Simulation summary

formula & space group & case & theory & remark & result \\
\hline
(100)-oriented RhPt$_{2}$B surface & Pmmn, No. 59 & 8.3-Å-thick slab & HSE12s & - & theoretical band gap E$_{g}$ 0.00 eV \\
AlAs (110) [F-43m] covered by BaO (100) [Fm-3m] & - & - & r2SCAN+rVV10 with HSE06 band edges & - & valence band offset E$_{v}$(BaO) − E$_{v}$(AlAs) -1.36 eV; conduction band offset E$_{c}$(BaO) − E$_{c}$(AlAs) -0.115 eV \\
La$_{2}$ZnO$_{4}$ & Pnma, No. 62 & temperature: 300 K & r²SCAN & - & single-grain lattice thermal conductivity κ$_{l}$ (a axis, 100 nm grain) 2.2 W/(m K); b-axis κ$_{ph}$ within one 100 nm crystallite 3.2 W/(m K); κ$_{L}$ ∥ c (within one 100 nm grain) 1.6 W/(m K) \\
BiSe2 & C2/m & (001) surface, ending in Se over Bi, from the bulk band edges & HSE06 & - & surface ionization energy 5.10 eV \\
ZnInMoF6 & P312 & at 300 K & r2SCAN+U & - & 50% quantile of the κ$_{L}$-weighted phonon frequency distribution for a 100 nm grain size 72 cm-1; 90% quantile of the κ$_{L}$-weighted phonon frequency distribution for a 100 nm grain size 208 cm-1 \\
amorphous Si61B39 oxynitride with 32% N & - & - & r2SCAN with HSE06's shift & a learned potential made the glass & theoretical optical band gap E$_{g}$ from the Tauc plot 5.462 eV; refractive index at 633 nm 1.617 \\
Ta$_{4}$Al$_{5}$ & I4/mmm, No. 139 & - & r²SCAN & - & ε$_{2}$ at 3 eV excluding the intraband (Drude) term 21; ε$_{2}$ at 5 eV excluding the intraband (Drude) term 14 \\
CaNi$_{3}$(P$_{2}$O$_{7}$)$_{2}$ & P2$_{1}$/c, No. 14 & - & r2SCAN+U & - & per-axis rms displacement of Ca atoms from equilibrium at 298 K 0.096 Å; per-axis rms displacement of Ni atoms from equilibrium at 298 K 0.070 Å; per-axis rms displacement of P atoms from equilibrium at 298 K 0.063 Å; per-axis rms displacement of O atoms from equilibrium at 298 K 0.084 Å \\
Ti$_{2}$Sn & I4/mmm, No. 139 & - & r²SCAN & - & density of states N(E) averaged over approximately E$_{F}$ ± 0.2 eV 1.082 states/eV per atom; average Fermi velocity 1.886 10⁵ m/s; direction-averaged Drude plasma frequency 2.659 eV; Drude plasma frequency for light polarized in the basal plane 2.405 eV; c-axis unscreened plasma energy 3.106 eV; direction-averaged ρλ 16.65 10⁻¹⁶ Ω m² \\
Na$_{2}$Mn(SO$_{4}$)$_{2}$ & C2/c, No. 15 & - & HSE06 & - & magnitude of the largest Mn magnetic moment within atomic spheres 4.29 μ_B \\
Fr$_{3}$LiF$_{4}$ & C2/m, No. 12 & - & r²SCAN & - & Li-site V$_{zz}$ -0.057 ×10²¹ V/m²; asymmetry parameter of the electric field gradient at Li 1; magnitude of C$_{Q}$(Li) 0.055 MHz; highest Li NQR frequency 0.032 MHz \\
Ir2Co4PtGeSi4 & I4mm & - & PBEsol & - & ρ$_{calc}$ 11.61 g cm⁻³; average nearest-neighbour interatomic distance 2.406 Å; a-axis length 3.913 Å; unit cell dimension c 18.69 Å; average nearest-neighbor distance at the 13-coordinate Ir site 2.699 Å \\
TaPd15Sn4 & P4/mmm & - & r²SCAN & - & volume 15.9 Å³/atom \\
Ca3Al2S6 & R3 & - & HSE12s & - & theoretical min. direct gap 3.310 eV \\
CaCo$_{2}$Ga$_{2}$ & P4/nmm, No. 129 & - & r²SCAN & - & net magnetization 0.00 μ_B/atom \\
zinc-blende MgS & - & - & a thermal average over PBEsol's bands (fitted to HSE06's) & - & HSE06 conductivity effective mass of electrons 0.291 m_e \\